First-principles data

Task: estimate the DFT (r2SCAN) result for Fe incorporated on the Ga sublattice neighboring S incorporated on the O sublattice (Fe_Ga–S_O) in monoclinic Ga₂O₃ (remark: Fe_Ga–S_O(+4) may not be converged; S_O(+4) may not be converged; the host may rearrange around S_O(+4)).
Answer: binding energy E_b for Fe_Ga× + S_O•••• ⇌ (Fe_Ga–S_O)•••• (positive = bound) 0.24 eV

Q: What does DFT (r2SCAN) give for Se on S's site next to a vacancy of S in 2H-MoS2 in P63/mmc?
A: The binding energy E_b for Se_S× + v_S× ⇌ (Se_S–v_S)× (positive = bound) is 0.02 eV.

Q: What does DFT (r2SCAN) give for Ga incorporated on the Si sublattice neighboring Si on the C site (Ga_Si–Si_C) in 4H-SiC (remark: Ga_Si–Si_C(+1) can rearrange into a lower defect; Ga_Si–Si_C can rearrange into a lower defect)?
A: The binding energy E_b for Ga_Si× + Si_C• ⇌ (Ga_Si–Si_C)• (positive = bound) is 1.01 eV.

Q: What does hybrid DFT (HSE06) give for Al incorporated on the Hf sublattice neighboring H at an interstitial site (Al_Hf–Hᵢ) in ZrHfO₄ in Pc, no. 7 (an ordered alloy)?
A: The binding energy E_b for Fermi level in the middle of the gap (positive = bound) is 0.80 eV, the binding energy E_b for Fermi level at the conduction band minimum (positive = bound) is 0.00 eV and the binding energy E_b for neutral pair from neutral constituents (positive = bound) is 5.02 eV.

Task: estimate the hybrid DFT (HSE06) result for S incorporated on the As sublattice neighboring Te incorporated on the As sublattice (S_As–Te_As) in zinc-blende GaAs.
Answer: binding energy E_b for Fermi level at the valence band maximum (positive = bound) -0.27 eV and binding energy E_b for Fermi level in the middle of the gap (positive = bound) -0.27 eV

Q: What does PBE0 give for O incorporated on the N sublattice neighboring H at an interstitial site (O_N–Hᵢ) in β-Si₃N₄ in P6₃/m, no. 176?
A: The binding energy E_b for O_N• + Hᵢ• ⇌ (O_N–Hᵢ)•• (positive = bound) is -0.86 eV.

Task: estimate the DFT (r2SCAN) result for Ga on Sn's site next to Ga on Sn's site in rutile SnO2 in P42/mnm.
Answer: binding energy E_b for Ga_Sn× + Ga_Sn× ⇌ (Ga_Sn–Ga_Sn)× (positive = bound) -0.05 eV, binding energy E_b for Ga_Sn′ + Ga_Sn× ⇌ (Ga_Sn–Ga_Sn)′ (positive = bound) 0.09 eV and binding energy E_b for Ga_Sn′ + Ga_Sn′ ⇌ (Ga_Sn–Ga_Sn)′′ (positive = bound) -0.39 eV

Q: What does hybrid DFT (HSE06) give for Y incorporated on the Hf sublattice neighboring H at an interstitial site (Y_Hf–Hᵢ) in HfO₂ in Pca2₁, no. 29?
A: The binding energy E_b for Y_Hf× + Hᵢ• ⇌ (Y_Hf–Hᵢ)• (positive = bound) is 0.13 eV, the binding energy E_b for Y_Hf′ + Hᵢ• ⇌ (Y_Hf–Hᵢ)× (positive = bound) is 0.26 eV and the binding energy E_b for Y_Hf′ + Hᵢ′ ⇌ (Y_Hf–Hᵢ)′′ (positive = bound) is 0.22 eV.

Q: What does hybrid DFT (HSE06) give for C incorporated on the O sublattice neighboring Si incorporated on the In sublattice (C_O–Si_In) in cubic In₂O₃ (remark: C_O–Si_In(+5) has rearranged away from the named sites; C_O–Si_In(+5) may not be converged; C_O(+6) may not be converged)?
A: The binding energy E_b for Fermi level in the middle of the gap (positive = bound) is 0.64 eV.

Q: What does PBE0 give for Zr on Al's site next to interstitial H in wurtzite AlN in P63mc?
A: The binding energy E_b for Zr_Al• + Hᵢ• ⇌ (Zr_Al–Hᵢ)•• (positive = bound) is -0.33 eV, the binding energy E_b for Zr_Al• + Hᵢ′ ⇌ (Zr_Al–Hᵢ)× (positive = bound) is 1.32 eV and the binding energy E_b for Zr_Al× + Hᵢ′ ⇌ (Zr_Al–Hᵢ)′ (positive = bound) is 0.79 eV.

Q: What does hybrid DFT (HSE06) give for N on O's site next to Sr on La's site in hexagonal La2O3 in P-3m1 (remark: N_O(+4) may not be converged)?
A: The binding energy E_b for N_O•••• + Sr_La′ ⇌ (N_O–Sr_La)••• (positive = bound) is 0.84 eV.

Q: What does hybrid DFT (HSE06) give for B incorporated on the Si sublattice neighboring P incorporated on the Ge sublattice (B_Si–P_Ge) in zinc-blende SiGe (an ordered alloy) (remark: B_Si–P_Ge(0) can rearrange into a lower defect; B_Si(-1) can rearrange into a lower defect)?
A: The binding energy E_b for Fermi level at the valence band maximum (positive = bound) is 0.32 eV, the binding energy E_b for Fermi level in the middle of the gap (positive = bound) is 0.32 eV, the binding energy E_b for Fermi level at the conduction band minimum (positive = bound) is 0.32 eV and the binding energy E_b for neutral pair from neutral constituents (positive = bound) is 1.41 eV.

Q: What does DFT (r2SCAN) give for Sn on In's site next to a vacancy of As in CuAu-I ordered InGaAs2 in P-4m2 (an ordered alloy)?
A: The binding energy E_b for Sn_In• + v_As• ⇌ (Sn_In–v_As)•• (positive = bound) is -0.03 eV.

Task: estimate the hybrid DFT (HSE06) result for a missing Se atom neighboring H at an interstitial site (v_Se–Hᵢ) in zinc-blende ZnSe.
Answer: binding energy E_b for v_Se× + Hᵢ• ⇌ (v_Se–Hᵢ)• (positive = bound) 2.16 eV and binding energy E_b for v_Se× + Hᵢ′ ⇌ (v_Se–Hᵢ)′ (positive = bound) 1.54 eV

Q: What does PBE0 give for Si incorporated on the Ge sublattice neighboring H at an interstitial site (Si_Ge–Hᵢ) in hexagonal GeO₂?
A: The binding energy E_b for Si_Ge× + Hᵢ• ⇌ (Si_Ge–Hᵢ)• (positive = bound) is -0.05 eV.

Q: What does hybrid DFT (HSE06) give for Li at an interstitial site neighboring O at an interstitial site (Liᵢ–Oᵢ) in diamond cubic Si?
A: The binding energy E_b for Fermi level at the valence band maximum (positive = bound) is 0.40 eV, the binding energy E_b for Fermi level in the middle of the gap (positive = bound) is 0.40 eV, the binding energy E_b for Fermi level at the conduction band minimum (positive = bound) is 0.40 eV and the binding energy E_b for neutral pair from neutral constituents (positive = bound) is 0.40 eV.

Task: estimate the DFT (r2SCAN) result for N incorporated on the O sublattice neighboring a missing Zn atom (N_O–v_Zn) in ZnGaInO₄ in P2/m, no. 10 (an ordered alloy) (remark: N_O–v_Zn can rearrange into a lower defect).
Answer: binding energy E_b for N_O× + v_Zn′′ ⇌ (N_O–v_Zn)′′ (positive = bound) 0.10 eV

Q: What does PBE0 give for C incorporated on the O sublattice neighboring Sc incorporated on the Zr sublattice (C_O–Sc_Zr) in m-ZrO₂?
A: The binding energy E_b for C_O•• + Sc_Zr′ ⇌ (C_O–Sc_Zr)• (positive = bound) is 0.89 eV and the binding energy E_b for C_O′′ + Sc_Zr′ ⇌ (C_O–Sc_Zr)′′′ (positive = bound) is -0.67 eV.

Q: What does PBE0 give for Hf incorporated on the Al sublattice neighboring H at an interstitial site (Hf_Al–Hᵢ) in theta-Al₂O₃ in C2/m, no. 12?
A: The binding energy E_b for Hf_Al• + Hᵢ• ⇌ (Hf_Al–Hᵢ)•• (positive = bound) is -0.55 eV, the binding energy E_b for Hf_Al• + Hᵢ′ ⇌ (Hf_Al–Hᵢ)× (positive = bound) is 1.28 eV, the binding energy E_b for Hf_Al× + Hᵢ′ ⇌ (Hf_Al–Hᵢ)′ (positive = bound) is 0.79 eV and the binding energy E_b for Hf_Al′ + Hᵢ′ ⇌ (Hf_Al–Hᵢ)′′ (positive = bound) is 0.10 eV.

Task: estimate the PBE0 result for Y incorporated on the Zr sublattice neighboring H at an interstitial site (Y_Zr–Hᵢ) in ZrSiO₄ in I4₁/amd, no. 141.
Answer: binding energy E_b for Y_Zr′ + Hᵢ• ⇌ (Y_Zr–Hᵢ)× (positive = bound) 0.46 eV and binding energy E_b for Y_Zr′ + Hᵢ′ ⇌ (Y_Zr–Hᵢ)′′ (positive = bound) -0.23 eV

Q: What does hybrid DFT (HSE06) give for a B substitutional neighboring a Sn substitutional (B_Ge–Sn_Ge) in diamond-cubic Ge?
A: The binding energy E_b for B_Ge′ + Sn_Ge× ⇌ (B_Ge–Sn_Ge)′ (positive = bound) is 0.14 eV.

Task: estimate the hybrid DFT (HSE06) result for N on the B site neighboring a missing B atom (N_B–v_B) in hexagonal BN (remark: N_B–v_B(+2) may not be converged; N_B(+2) may not be converged; v_B can rearrange into a lower defect).
Answer: binding energy E_b for N_B•• + v_B× ⇌ (N_B–v_B)•• (positive = bound) 3.87 eV

Q: What does DFT (r2SCAN) give for a nitrogen–silicon divacancy (v_N–v_Si) in Si₂N₂O in Cmc2₁, no. 36 (remark: v_N–v_Si(-1) can rearrange into a lower defect; v_N–v_Si can rearrange into a lower defect; v_N can rearrange into a lower defect; the host may rearrange around v_Si(-2); v_Si can rearrange into a lower defect)?
A: The binding energy E_b for v_N• + v_Si′′ ⇌ (v_N–v_Si)′ (positive = bound) is 5.06 eV.

Task: estimate the hybrid DFT (HSE06) result for F incorporated on the O sublattice neighboring S incorporated on the O sublattice (F_O–S_O) in wurtzite ZnO.
Answer: binding energy E_b for Fermi level in the middle of the gap (positive = bound) 0.04 eV, binding energy E_b for Fermi level at the conduction band minimum (positive = bound) 0.04 eV and binding energy E_b for neutral pair from neutral constituents (positive = bound) 0.04 eV

Q: What does DFT (r2SCAN) give for O on F's site next to a vacancy of Ca in CaF2 in Fm-3m (remark: the host may rearrange around O_F–v_Ca(-1); O_F–v_Ca can rearrange into a lower defect; the host may rearrange around O_F(+1))?
A: The binding energy E_b for O_F• + v_Ca′′ ⇌ (O_F–v_Ca)′ (positive = bound) is 1.79 eV.

Q: What does hybrid DFT (HSE06) give for Cl on Se's site next to interstitial H in 2H-WSe2 in P63/mmc?
A: The binding energy E_b for Fermi level at the valence band maximum (positive = bound) is -0.48 eV, the binding energy E_b for Fermi level in the middle of the gap (positive = bound) is -0.16 eV, the binding energy E_b for Fermi level at the conduction band minimum (positive = bound) is 0.96 eV and the binding energy E_b for neutral pair from neutral constituents (positive = bound) is 0.82 eV.

Task: estimate the hybrid DFT (HSE06) result for Te on As's site next to a vacancy of Al in zinc-blende AlAs in F-43m (remark: v_Al can rearrange into a lower defect).
Answer: binding energy E_b for Fermi level in the middle of the gap (positive = bound) 1.47 eV, binding energy E_b for Fermi level at the conduction band minimum (positive = bound) 1.78 eV and binding energy E_b for neutral pair from neutral constituents (positive = bound) 2.51 eV

Task: estimate the DFT (r2SCAN) result for As incorporated on the N sublattice neighboring Mg incorporated on the Ga sublattice (As_N–Mg_Ga) in alpha-GaN (remark: As_N–Mg_Ga can rearrange into a lower defect).
Answer: binding energy E_b for As_N• + Mg_Ga′ ⇌ (As_N–Mg_Ga)× (positive = bound) 0.61 eV and binding energy E_b for As_N× + Mg_Ga′ ⇌ (As_N–Mg_Ga)′ (positive = bound) -0.19 eV

Task: estimate the DFT (r2SCAN) result for F incorporated on the O sublattice neighboring Si on the Hf site (F_O–Si_Hf) in HfSiO₄ in I4₁/amd, no. 141.
Answer: binding energy E_b for F_O• + Si_Hf• ⇌ (F_O–Si_Hf)•• (positive = bound) 0.71 eV, binding energy E_b for F_O• + Si_Hf× ⇌ (F_O–Si_Hf)• (positive = bound) 0.94 eV, binding energy E_b for F_O• + Si_Hf′ ⇌ (F_O–Si_Hf)× (positive = bound) 1.55 eV and binding energy E_b for F_O• + Si_Hf′′ ⇌ (F_O–Si_Hf)′ (positive = bound) 1.90 eV

Task: estimate the hybrid DFT (HSE06) result for N incorporated on the O sublattice neighboring N incorporated on the O sublattice (N_O–N_O) in rhombohedral AlLaO₃.
Answer: binding energy E_b for N_O× + N_O× ⇌ (N_O–N_O)× (positive = bound) 1.07 eV

Task: estimate the PBE0 result for Hf incorporated on the Si sublattice neighboring K at an interstitial site (Hf_Si–Kᵢ) in α-quartz SiO₂ in P3₂21, no. 154 (remark: the host may rearrange around Hf_Si–K_i(-1); the host may rearrange around K_i(-1)).
Answer: binding energy E_b for Hf_Si× + Kᵢ′ ⇌ (Hf_Si–Kᵢ)′ (positive = bound) 0.73 eV